[DFT-HSE06] Ti2Se3 in C2/m: maximum absolute local magnetic moment on Ti (atomic-sphere integration) = 0.81 μ_B
[r²SCAN+rVV10 shifted to the HSE06 gap] Cu2Cd3Br8 in C2/m: refractive index at 589 nm normal to the bc plane = 2.04, refractive index n along [010] at λ = 589 nm = 2.10, refractive index n in the crystallographic c direction at λ = 589 nm = 2.10
[DFT-r2SCAN] Ba3Al4O9 in P-1, at 600 K: lattice thermal conductivity κ_L of an individual 100 nm crystallite along the a axis = 1.1 W m⁻¹ K⁻¹, intragranular κ_lat along the b axis (grain size 100 nm) = 1.5 W m⁻¹ K⁻¹, κ_L ∥ c (within one 100 nm grain) = 1.6 W m⁻¹ K⁻¹
[DFT-HSE06] monoclinic Y7Cu16GaO32 in P2: V/N = 11 Å³/atom